Q: What does DFT (r2SCAN) give for NbTa₃Ca₃N₈ (R3̄m)?
A: The CIELAB lightness is 58, the a* value is -8, the yellowness (b*) is -7 and the metric chroma C*ab is 11.

Q: What does r²SCAN+rVV10 give for NaCsTe (P4/nmm)?
A: The me* (DOS) is 0.25 m0, the effective conduction band density of states (300 K) is 3.1e+18 cm^-3, the energy separation to the next conduction band is 0.13 eV, the hole mass is 1.5 m0, the DOS effective mass m*_DOS (holes) is 2.4 m0 and the effective valence band density of states (300 K) is 9.6e+19 cm^-3.

Q: What does r²SCAN+rVV10 with HSE06 band edges give for Sb-site C (CSb) in ordered Ga₀.₅Al₀.₅Sb (I4̄2d) (at the defect's most favorable μ limit)?
A: The formation energy at the VBM for charge state 0 is 2.48 eV and the formation energy at the VBM for charge state -1 is 2.50 eV.

Task: estimate the r²SCAN+U result for Mn₄AgLa₃O₁₂ (P2).
Answer: magnetisation μ0M 0.71 T and electron spin polarisation at εF 100 %

Task: estimate the r²SCAN+rVV10 result for Ba₇B₄Se₁₃ (C2/c).
Answer: B–Se nearest-neighbor distance 1.95 angstrom and Ba–Se nearest-neighbor distance 3.19 angstrom

Task: estimate the hybrid DFT (HSE06) result for MgBaO₂ (P4/nmm).
Answer: calculated bandgap energy 4.19 eV

Task: estimate the r²SCAN + spin-orbit coupling result for RhCo₄Zr (F4̄3m).
Answer: mL(Zr) with spins along the a direction -0.014 μB, mL(Co) with spins along the a direction 0.070 μB and mL(Rh) with spins along the a direction 0.050 μB

Task: estimate the DFT (r2SCAN) result for ZnGeN₂ (I4̄2d).
Answer: constant-volume specific heat capacity at 298 K 0.424 kJ/(kg K)

Q: What does hybrid DFT (HSE06) give for Sr₃GeN₃ (R3̄) (remark: doubtful)?
A: The calculated widest DOS gap near the Fermi level EF is 0.791 eV.

Q: What does DFT (r2SCAN) give for Sr3GaHO4 (I4/mcm)?
A: The mn* parallel to the (001) plane is 2.0 m0 and the me* along c is 0.63 m0.

Q: What does hybrid DFT (HSE06) give for CrNaCl₄ (C2/c)?
A: The calculated bandgap energy is 3.67 eV.

Task: estimate the DFT (r2SCAN) result for SnZr₄SbN₂ (P6̄m2).
Answer: Sn-site Vzz -27.5 ×10²¹ V/m², asymmetry parameter η of the Sn EFG tensor 0.00, Sb-site Vzz -12.0 ×10²¹ V/m², asymmetry parameter η of the Sb EFG tensor 0.00, unsigned quadrupole coupling constant (QCC) of Sb 157 MHz and highest Sb NQR frequency 47.2 MHz